We ran r2SCAN on tetragonal AlInK₂Te₄ (I4̄) and found that its unit-cell volume is 616.0 Å³ and its number of formula units Z is 2.

We ran HSEsol on hexagonal Ir₆Ge₂Si (P6̄) and found that its volume of the conventional unit cell is 127.3 Å³ and its number of formula units Z is 1.

We ran PBEsol on hexagonal ZnZr₅ (P6̄2m) and found that its unit cell volume (6 atoms) is 125.6 Å³ and its volume per atom is 20.94 Å³.

We ran MACE-MPA-0 (machine-learned potential) on tetragonal Mg₂Ge (I4/mcm) and found that its cell volume (Z = 4) is 248.3 Å³ and its volume per atom is 20.69 Å³.

When tetragonal LaSi₂NbO₈ (I4̄m2) is calculated with PBEsol, the volume of the conventional unit cell is 282.9 Å³, the number of atoms in the cell is 24 and the volume per atom is 11.79 Å³.

When tetragonal ZnAg (P4/mmm) is calculated with PBEsol, the cell volume V is 30.23 Å³ and the number of atoms in the cell is 2.

When triclinic CrMn₂BrCl₅ (P1) is calculated with r2SCAN+U+rVV10, the volume of the conventional unit cell (9 atoms) is 210.6 Å³ and the volume per atom is 23.40 Å³.

We ran HSE06 on tetragonal In₃AuBa (I4mm) and found that its unit cell volume is 279.8 Å³ and its number of atoms in the cell is 10.

When tetragonal CaNaBN₂ (I4̄m2) is calculated with PET-MAD-S 1.6 (machine-learned potential), the conventional cell volume is 176.8 Å³, the number of atoms in the cell is 10 and the volume per atom is 17.68 Å³.

When PbCdTe2 (P-6m2) is calculated with PBE+D3(BJ), the volume of the conventional unit cell (8 atoms) is 309.8 Å³ and the volume per atom is 38.73 Å³.

When triclinic ordered AuPSe₁.₅S₀.₅ (P1) is calculated with r2SCAN+D3(BJ), the unit cell volume is 185.0 Å³ and the number of atoms in the cell is 8.

When rhombohedral Zn₂Tl₂O₃ (R32) is calculated with r2SCAN+rVV10, the cell volume (hexagonal axes) is 391.4 Å³ and the number of formula units Z is 3.